{"compound": "LaLuO3", "space_group": "R-3", "method": "DFT (r2SCAN)", "unit cell volume (hexagonal axes) [Å³]": 465.0, "number of atoms in the cell": 30}
{"compound": "Ba2GeTe2Se2", "space_group": "P21/m, #11", "method": "r2SCANh", "unit cell volume [Å³]": 485.4, "number of formula units Z": 2}
{"compound": "WFeCl5", "space_group": "Ama2, #40", "method": "r2SCAN+U+rVV10", "volume of the conventional unit cell (Z = 4) [Å³]": 725.2}
{"compound": "C15 Zn2Zr", "method": "B3LYP", "unit cell volume (24 atoms) [Å³]": 418.3}